Simulation summary

Formula & Symmetry & Method & Result \\
\hline
K2Ga4O7 & P-31m & r2SCAN+rVV10 & volume of the unit cell (13 atoms) 153.0 Å³; volume per atom 11.77 Å³ \\
Y3O4Br & Cmcm & DFT-r2SCAN & volume of the unit cell (32 atoms) 553.3 Å³; volume per atom 17.29 Å³ \\